Calculated properties

| crystal | symmetry | method | result |
|---|---|---|---|
| KRbAl2Si2 | P4mm | MACE-MPA-0 (machine-learned potential) | cell volume V 159.4 Å³; number of formula units Z 1; volume per atom 26.57 Å³ |
| Hf$_{3}$V$_{3}$C$_{2}$N$_{4}$ | No. 156 | PBEsol | volume of the conventional unit cell (12 atoms) 121.7 Å³; volume per atom 10.14 Å³ |